{"formula": "Ca2MgAs2", "sg": "Cmc21", "case": "C(As), 4a site, fractional coordinates 0, 0.18, 0.75, growth limit where the defect forms most readily", "xc": "r2SCAN+rVV10 with HSE06 band edges", "remark": "further charges may be stable", "ΔH_f (E_F = E_VBM + E_g/2) [eV]": 1.73}
{"formula": "C15H18ClNO4S", "sg": "P21", "xc": "r2SCAN+rVV10", "energy above hull (E_hull) [meV/atom]": 191, "E_coh per atom [eV atom⁻¹]": 4.74, "crystallographic density D_x [g/cm^3]": 1.44}
{"formula": "Ge5Si2C", "sg": "P3m1", "xc": "GFN1-xTB (tight binding)", "lowest zone-center optical phonon frequency (negative if imaginary) [1/cm]": 47.07}
{"formula": "La6Ir3As", "sg": "P21/m", "xc": "r²SCAN", "number of 5d electrons per lanthanum atom in filled states": 2.1, "mean energy of the filled lanthanum 5d states measured from the Fermi level [eV]": -2.36, "number of 4f electrons per lanthanum atom in filled states": 0.2, "mean energy of the filled lanthanum 4f states measured from the Fermi level [eV]": -2.25, "number of 5d electrons per iridium atom in filled states": 8.0, "mean energy of the filled iridium 5d states measured from the Fermi level [eV]": -2.71}